First-principles data

Ba2NiPtO6 in P-3m1 | r²SCAN+U | cell volume: 143.0 Å³ | number of formula units Z: 1
Pd5Au in P4/mmm | PET-OMAD-S (machine-learned potential) | cell volume: 89.52 Å³ | number of atoms in the cell: 6
titanite (CaTiSiO<sub>5</sub>) in C2/c, monoclinic | DFT-PBEsol | cell volume: 366.4 Å³ | number of formula units Z: 4
orthorhombic VO<sub>2</sub> in Pbcn, orthorhombic | DFT-PBEsol | cell volume (Z = 4): 114.4 Å³